DFT results

We ran DFT (r2SCAN) on Ba2NiRh2 (Immm) and found that its total magnetic moment is 0.00 μB per formula unit.

When Ge2 Hf3 Ir3 (Cmcm) is calculated with DFT (r2SCAN), the total magnetic moment is 0.00 μB per formula unit.

We ran r2SCAN+rVV10 on Ba4 Bi2 O1 (I4mm) and found that its total magnetic moment is 0.00 μB per formula unit.

We ran r2SCAN+rVV10 on As4 O12 Si3 (I-43d) and found that its total magnetic moment is 0.00 μB per formula unit.